DFT results

[r²SCAN, harmonic] Ta4SnC2 (space group Cmcm), element: Ta: square root of the one-axis MSD of tantalum atoms at 298 K calculated with the r²SCAN functional = 0.064 Å